[AM05] Co5Ag3 (space group P3m1, No. 156), spin-unpolarized (remark: doubtful: it includes the strain energy of another functional's geometry): relative energy (reference: run with ferromagnetic initial moments) = 262.2 meV per Co atom
[r²SCAN+rVV10] BaCoC2O6 (space group R-3m, No. 166), (10-11)-layered antiferromagnetic order (remark: doubtful: it includes the strain energy of another functional's geometry): relative energy (reference: run with ferromagnetic initial moments) = -374.7 meV per Co atom